Calculated properties

intermetallic ScHfFe2 [P4/mmm]
functional: DFT-r2SCAN
3d-projected electron count per Sc site in the occupied bands: 1.9
occupied Sc 3d band centre relative to EF: -1.67 eV
5d-projected electron count per Hf site in the occupied bands: 3.3
occupied Hf 5d band centre relative to EF: -2.25 eV
3d-projected electron count per Fe site in the occupied bands: 6.8
occupied Fe 3d band centre relative to EF: -1.99 eV